{"formula": "ZrTi3N4", "sg": "I4/mmm", "case": "(100) surface, 4.3 Å film", "xc": "HSE06", "remark": "doubtful: it includes the strain energy of another functional's geometry", "surface energy [J/m2]": 1.43}
{"formula": "(11-1) ErNi2B2 surface", "sg": "C2/c", "case": "Er-terminated, with Ni beneath", "xc": "r2SCAN", "surface energy [J/m2]": 1.90}
{"formula": "Zr2PdAl3", "sg": "P63/mmc", "case": "(10-10) surface, 4.6 Å film", "xc": "EAM (force field)", "surface energy [J/m2]": 1.27}
{"formula": "(10-10) TiNi2 surface", "sg": "P6_3/mmc", "case": "film thickness 12.2 Å", "xc": "r²SCAN+rVV10", "surface energy [J/m2]": 2.66}
{"formula": "(20-23) TiTa4N6 surface", "sg": "P6_322", "xc": "PBEsol", "surface energy [J/m2]": 2.58}
{"formula": "(20-21) K3Sc4Te8 surface", "sg": "P6_3/mmc", "xc": "r²SCAN+rVV10", "remark": "perhaps lowered by a distortion", "surface energy [J/m2]": 0.49}
{"formula": "LiTiSi2O6", "sg": "C2/c", "case": "(110) surface, 12.6 Å film", "xc": "HSEsol", "remark": "doubtful: it includes the strain energy of another functional's geometry", "surface energy [J/m2]": 0.82}
{"formula": "(201) Na2LiBa4AgTe4F4 surface", "sg": "P222", "xc": "r2SCAN", "surface energy [J/m2]": 0.54}
{"formula": "(116) PtCu3Be4 surface", "sg": "I4/mmm", "xc": "r2SCAN", "surface energy [J/m2]": 1.89}
{"formula": "(010) BiMg2VO6 surface", "sg": "Cmcm", "case": "terminated by 2 O, with V beneath", "xc": "r2SCAN", "surface energy [J/m2]": 1.17}
{"formula": "(10-10) ZrPt3 surface", "sg": "P6_3/mmc", "xc": "r²SCAN+rVV10", "surface energy [J/m2]": 2.35}
{"formula": "Gd2Mo3O12", "sg": "C2/c", "case": "(110) surface", "xc": "r²SCAN+U", "surface energy [J/m2]": 0.63}
{"formula": "MnCo5Ga4", "sg": "R-3m", "case": "(10-14) surface", "xc": "r2SCAN", "surface energy [J/m2]": 2.11}
{"formula": "(101) chalcopyrite InAlAs2 surface", "sg": "I-42d", "case": "terminated by a half layer of As, with In beneath", "xc": "r²SCAN+rVV10", "surface energy [J/m2]": 1.03}
{"formula": "wurtzite MgTe", "sg": "P63mc", "case": "(11-20) surface", "xc": "r²SCAN+rVV10", "surface energy [J/m2]": 0.44}
{"formula": "(100) Ba2InNbO6 surface", "sg": "Fm-3m", "xc": "r²SCAN+rVV10", "surface energy [J/m2]": 1.35}
{"formula": "(001) WOs surface", "sg": "Pmma", "xc": "r2SCAN", "surface energy [J/m2]": 2.62}
{"formula": "Pd6ZnBi", "sg": "P4/mmm", "case": "(111) surface", "xc": "r2SCAN", "surface energy [J/m2]": 1.31}
{"formula": "(101) SrMgSbF surface", "sg": "P4/nmm", "case": "Sb-terminated, with MgF beneath", "xc": "r2SCAN", "surface energy [J/m2]": 0.66}
{"formula": "(3-1-21) La6WO12 surface", "sg": "R-3", "xc": "r²SCAN+rVV10", "surface energy [J/m2]": 0.89}
{"formula": "hcp Al", "sg": "P63/mmc", "case": "(0001) surface", "xc": "r2SCAN", "surface energy [J/m2]": 0.83, "measured": "Al (fcc, Fm-3m): mean surface energy = 1.169 J/m² (polycrystal, ultrasonic measurement)"}
{"formula": "(10-12) DyCu2BS4 surface", "sg": "P3_121", "xc": "r2SCAN", "surface energy [J/m2]": 0.50}
{"formula": "(110) V4Zn surface", "sg": "I4/mmm", "xc": "r2SCAN", "surface energy [J/m2]": 2.19}
{"formula": "(100) Li4Al3Cr3Sb2O16 surface", "sg": "Cm", "xc": "r²SCAN+U", "surface energy [J/m2]": 1.16}